First-principles data

| Crystal | Space group | Theory | Result |
|---|---|---|---|
| Hf₃NiP | Cmcm | PET-OMAD-S (machine-learned potential) | unit cell volume 362.8 Å³; number of atoms in the cell 20; volume per atom 18.14 Å³ |
| RbH | Cmcm | r²SCAN+rVV10 | cell volume V (8 atoms) 191.4 Å³; volume per atom 23.92 Å³ |
| Ti₂GaC | R3m | PBEsol | unit cell volume (hexagonal axes, Z = 3) 160.3 Å³ |
| YHf2Al4 | I4/mmm | MACE-MPA-0 (machine-learned potential) | unit-cell volume (Z = 2) 276.9 Å³; volume per atom 19.78 Å³ |
| RbLaO2 | R-3m | LDA | unit cell volume (hexagonal axes) 223.8 Å³; number of atoms in the cell 12 |
| Mg₈GeSb | P4mm | vdW-DF-cx | unit cell volume 238.3 Å³; number of atoms in the cell 10 |
| Zr6GaAl | P-6m2 | PBEsol | conventional cell volume 161.4 Å³; number of atoms in the cell 8 |
| BeZnB | F4̄3m | HISS | volume of the conventional unit cell 121.0 Å³; number of atoms in the cell 12 |